Q: What does r²SCAN give for Hg1 Pb3 Sn2 (space group P-62m)?
A: The total magnetic moment per atom is 0.00 μB per atom.

Q: What does r²SCAN give for Ge1 Na2 O6 Te1 (space group R3)?
A: The total magnetic moment per atom is 0.00 μB per atom.

Task: estimate the rev-vdW-DF2 result for Ge1 Hf1 Po1 (space group P4/nmm).
Answer: total magnetic moment per atom 0.00 μB per atom

Q: What does r2SCAN+rVV10 give for Cs1 Cu3 Ni1 Te3 (space group Pmm2) (remark: the magnetic order is undecided)?
A: The total magnetic moment per atom is 0.05 μB per atom.

Task: estimate the PBEsol result for F1 Li7 N2 (space group R3m).
Answer: total magnetic moment per atom 0.00 μB per atom

Task: estimate the r²SCAN result for Na3 S3 Se1 Ta1 (space group R3m).
Answer: total magnetic moment per atom 0.00 μB per atom

Q: What does r2SCAN+rVV10 give for Al1 Cl3 (space group C2/m)?
A: The total magnetic moment per atom is 0.00 μB per atom.

Q: What does r2SCAN+rVV10 give for Na3 S4 Ta1 (space group P-42_1c)?
A: The total magnetic moment per atom is 0.00 μB per atom.

Q: What does r²SCAN give for La2CuO4 (space group Cmce)?
A: The total magnetic moment per atom is 0.00 μB per atom.

Q: What does PBEsol give for Rh1 S2 (space group Pa-3)?
A: The total magnetic moment per atom is 0.00 μB per atom.

Task: estimate the r2SCAN+D4 result for P2 S1 Se2 (space group P1).
Answer: total magnetic moment per atom 0.00 μB per atom

Task: estimate the PBE result for K2 Se3 Zr1 (space group Cmc2_1).
Answer: total magnetic moment per atom 0.00 μB per atom